Calculated properties

Cs$_2$LiLuI$_6$ (space group No. 225); r2SCAN; crystal density: 4.73 g/cm³; formation energy with respect to competing phases: 10 meV atom⁻¹; E$_{coh}$: 3.12 eV per atom
Rb4SrZnO4 (space group I222); r2SCAN; crystal density: 4.40 g/cm³; E$_{coh}$: 3.33 eV per atom